Simulation summary

HSE06 run on Be₃Zn₂SeTe₄ [R3m] finished: unit-cell volume (hexagonal axes, 30 atoms) = 713.3 Å³
r2SCAN run on Re₂Ru₅B₁₃ [P3m1] finished: unit-cell volume (20 atoms) = 180.8 Å³
PBE+U run on Cr₂ZrO₅ [Cmcm] finished: unit-cell volume (32 atoms) = 399.0 Å³, volume per atom = 12.47 Å³
r2SCAN run on Ca₃Ni₂ [R3̄] finished: unit-cell volume (hexagonal axes, Z = 9) = 1107 Å³
HSE06 run on TiMnIrSn [F-43m] finished: unit-cell volume (16 atoms) = 236.4 Å³
PET-OMAD-S (machine-learned potential) run on W₂Nb₃C₅ [R3̄m] finished: unit-cell volume (hexagonal axes) = 321.5 Å³, number of atoms in the cell = 30
r²SCAN+rVV10 run on Sn₆AsTe₃Se₂ [C2/m] finished: unit-cell volume (24 atoms) = 681.1 Å³
WC run on rocksalt LuBi finished: unit-cell volume (8 atoms) = 231.5 Å³
r²SCAN+rVV10 run on Pa₂InSb₃ [P4̄m2] finished: unit-cell volume (6 atoms) = 160.8 Å³
LDA run on NbSi₅C₆ [P3m1] finished: unit-cell volume = 130.0 Å³, number of atoms in the cell = 12, volume per atom = 10.83 Å³
rVV10 run on CF₂OS [P2₁/c] finished: unit-cell volume (Z = 4) = 304.6 Å³
LDA run on Ba₃SrO₄ [Cmmm] finished: unit-cell volume (16 atoms) = 306.6 Å³
HSEsol run on RuNi₂Al₃ [P3̄m1] finished: unit-cell volume (Z = 1) = 72.06 Å³, volume per atom = 12.01 Å³
r²SCAN+rVV10 run on Ca₇Bi₃O₂ [Cmmm] finished: unit-cell volume = 588.7 Å³, number of atoms in the cell = 24
r2SCAN run on TaV₂Au₂ [I4/mmm] finished: unit-cell volume (10 atoms) = 162.4 Å³, volume per atom = 16.24 Å³
PBE run on Pb₂TiZrO₆ [P4/mmm] finished: unit-cell volume = 135.6 Å³, number of formula units Z = 1